When Mg5TiRh6 intermetallic [Cmmm] is calculated with r2SCAN, the electron occupation of the 3d subshell per titanium atom is 2.7, the centroid of the occupied Ti 3d PDOS (EF = 0) is -2.54 eV, the electron occupation of the 4d subshell per rhodium atom is 8.7 and the centroid of the occupied Rh 4d PDOS (EF = 0) is -2.11 eV.